formula & symmetry & system & functional & remark & result \\
\hline
Sr₃CaMnO₆ & R3̄c & evaluated at temperature T = 600 K & r2SCAN+U & - & cubic anharmonic force as a percentage of the harmonic force at classical thermal displacements 19; percent of heat-carrying phonon scattering due to four-phonon processes 9; percentage of κ_lat carried by phonon coherences 17 \\
KVO₃ (010) surface & Pbcm & O termination above K & r²SCAN & - & specific surface energy 0.33 J m-2 \\
HfTi₄Te₈ & C2 & - & r2SCAN+rVV10 & - & mean atomic volume 27.1 Å³ per atom \\
Hf2MoRu & P4/mmm & - & GGA-PBEsol & - & density of states N(E) averaged over approximately EF ± 0.2 eV 0.753 states/eV per atom; avg. Fermi velocity vF 5.540 10⁵ m/s; G_Hill 83.42 GPa; isotropic Young's modulus in the Voigt–Reuss–Hill (VRH) scheme 218.8 GPa; elastic stiffness coefficient c11 312.3 GPa; elastic stiffness coefficient c12 149.6 GPa \\
SrLaCu₄ & Pmmm & - & r²SCAN & - & L* value 77; colour parameter a* 9; color parameter b* 2; C* 10 \\
Mg2Pd5P2 & P4/mmm & - & GGA-PBEsol & - & net magnetization 0.00 μB/atom \\
LaSeF & P6₃/mmc & lanthanum-site nickel & r2SCAN with HSE06 band edges & - & number of unpaired electrons per defect of charge 0 1; number of unpaired electrons per defect of charge -1 2; number of unpaired electrons per defect of charge -2 1 \\
CdV₄O₁₁ & Cmcm & temperature: 300 & HSE06 & - & BTE-calculated κ_latt in the direction of easiest heat flow at 300 K (DFT-HSE06) 3.42 W/mK; average isotopically pure lattice thermal conductivity at 300 K (BTE, HSE06) 1.90 W/mK; phonon mean free path at which the normalized cumulative κL reaches 0.5 (BTE with HSE06, T = 300 K) 2.8 nm; κ_lat (a axis, 300 K, HSE06 BTE) 3.42 W/mK; HSE06 phonon thermal conductivity in the b direction at 300 K from Boltzmann transport theory 0.80 W/mK \\
La₈Cu₂Zn & C2/m & - & r²SCAN & metallic, and in good metals electrons carry most of the heat & Pugh's ductility index (B/G) 2.16; longitudinal acoustic velocity 2.89 km/s; transverse wave speed cT 1.54 km/s; Debye-averaged speed of sound 1.72 km/s; Debye temperature θD 165 K; minimum phonon thermal conductivity 0.34 W/mK \\
Ni₂Ga₂Si & P3̄m1 & - & r²SCAN & - & mean interband ε″ (800–2500 nm) 16 \\
RhPd5Zn6 & Cmmm & - & r²SCAN & - & density of states at the Fermi energy 0.27 per eV per atom \\
Y₂Se₃ & C2/m & - & r2SCAN + SOC & - & σ/τ (undoped, best-conducting axis, 900 K) 0.00098 ×10¹⁸ per Ω m s; relaxation-time-normalized conductivity at 900 K (undoped, second-highest principal value) 0.00088 ×10¹⁸ per Ω m s; undoped electrical conductivity over relaxation time along the third principal axis at 900 K 0.00080 ×10¹⁸ per Ω m s \\
Ta₄Rh & I4/m & (001) biaxial strain, ε = +1.5% & PET-MAD-S 1.6 (machine-learned potential) & - & strain energy per atom 4.751 meV/atom; mean in-plane stress (negative in compression) 2.918 GPa \\
Ti₄CoCu & P4/mmm & - & r²SCAN & - & Im ε_inter at ħω = 3 eV 14; Im ε_inter at ħω = 5 eV 9.2 \\
Ba₄Ir₂O₉ & P3̄m1 & - & r²SCAN & metallic, and in good metals electrons carry most of the heat & Pugh's ductility index (B/G) 1.84; longitudinal acoustic velocity 4.63 km/s; transverse wave speed cT 2.60 km/s; Debye-averaged speed of sound 2.90 km/s; Debye temperature θD 343 K; minimum phonon thermal conductivity 0.87 W/mK \\
Zn₄HgS₅ & R3m & - & GGA-PBEsol & - & directional harmonic mean hole mass ⟨1/mh*⟩⁻¹ 0.438 m_e; G_Hill 29.10 GPa; isotropic Young's modulus in the Voigt–Reuss–Hill (VRH) scheme 77.14 GPa; elastic stiffness coefficient c11 116.0 GPa; elastic stiffness coefficient c12 51.04 GPa \\
MnIr₄CuAl₂ & P4/mmm & - & r²SCAN & - & D_calc 14.55 g cm⁻³; mean nearest-neighbour (NN) spacing 2.590 angstrom; lattice parameter a 4.240 angstrom; unit-cell edge length c 5.977 angstrom; ⟨d⟩ from the Al site to its 8 NNs 2.594 angstrom \\
TaIr3Al2 & P4/mmm & - & r²SCAN & - & Ir–Al nearest-neighbor distance 2.57 angstrom; Ta–Ir nearest-neighbor distance 2.81 angstrom \\
La₂CoRh₃As₄ & P4̄m2 & - & r²SCAN & - & mean atomic volume 18.4 Å³ per atom \\
Zr₃Ga₂ & P4/mbm & - & r²SCAN & - & antiferromagnetic ordering temperature 344 K; mean-field critical temperature 406 K; θCW 36 K; spin-wave bandwidth 189 meV; minimum spin-wave velocity 44 km/s \\
Ba2ZnHgO4 & P2/m & 1 + 1 superlattice & GGA-PBEsol & - & conduction-band effective mass 0.61 m_e \\
YB₆ & Pm3̄m & - & r²SCAN & - & heat of formation -0.46 eV/atom \\
Ca₂Ag₅Zn₄ & Immm & - & r²SCAN & - & reflectivity (450 nm) 69 %; reflectivity (550 nm) 76 %; reflectivity (633 nm) 76 %; reflectivity (650 nm) 76 % \\
RbPaSeS₂ & P4/mmm & - & r2SCAN shifted to the HSE06 gap + SOC & - & theoretical absorption threshold measured from the band-gap energy 0.03 eV; direct optical absorption onset E_onset at 10 μm⁻¹ 1.75 eV; direct optical absorption coefficient α at λ = 589 nm 14 per μm; limiting efficiency of a 0.5-micrometre-thick solar cell based on the direct absorption spectrum 30.8 % \\